{"formula": "CsKSiSeS2", "sg": "C2/m", "xc": "r²SCAN+rVV10", "per-axis rms displacement of Cs atoms from equilibrium at 298 K [Å]": 0.163, "per-axis rms displacement of K atoms from equilibrium at 298 K [Å]": 0.178, "per-axis rms displacement of Si atoms from equilibrium at 298 K [Å]": 0.129, "per-axis rms displacement of Se atoms from equilibrium at 298 K [Å]": 0.167, "per-axis rms displacement of S atoms from equilibrium at 298 K [Å]": 0.154}
{"formula": "Si0.5Ge0.40625Sn0.09375/Si on Si0.875Ge0.125(001)", "xc": "HSE06 + spin-orbit coupling", "conduction-band offset (Si minus Si0.5Ge0.40625Sn0.09375) [eV]": -0.198, "valence-band offset (Si0.5Ge0.40625Sn0.09375 minus Si) [eV]": 0.692, "calculated energy gap of Si0.5Ge0.40625Sn0.09375 [eV]": 0.553, "calculated energy gap of Si [eV]": 1.05}
{"formula": "CrIr5", "sg": "Cmmm", "xc": "r2SCAN", "remark": "metallic, and in good metals electrons carry most of the heat", "ratio of bulk modulus to shear modulus": 1.48, "speed of sound (longitudinal) [km s⁻¹]": 5.56, "shear-wave speed cs [km s⁻¹]": 3.31, "average sound velocity [km s⁻¹]": 3.67, "TD [K]": 454, "minimum lattice thermal conductivity κ_min [W/mK]": 1.2}
{"formula": "LiCaAs", "sg": "Pnma", "xc": "diffusion Monte Carlo on cohesion (with LDA's fixed nodes)", "atomisation energy per atom calculated with diffusion QMC [eV atom⁻¹]": 3.34}
{"formula": "CdGaICl4", "sg": "C2/m", "xc": "r²SCAN+rVV10", "average Bader volume of Cd [Å3]": 19.4, "average Bader volume of Ga [Å3]": 10.8, "average Bader volume of I [Å3]": 44.3, "average Bader volume of Cl [Å3]": 31.4}
{"formula": "AgGeSiP3", "sg": "Cm", "case": "Sb on the Ge site (SbGe)", "xc": "r²SCAN with HSE06 band edges", "acceptor ionization energy (0/−) [eV]": 0.04, "Ec − ε(0/−) [eV]": 0.27}
{"formula": "barium orthotellurate", "sg": "R-3", "xc": "r2SCAN", "elastic stiffness C15 [GPa]": 5.5}
{"formula": "Ta5V", "sg": "P4/mmm", "xc": "PBEsol", "lowest zone-centre optic mode frequency (negative when imaginary) [1/cm]": 55.49}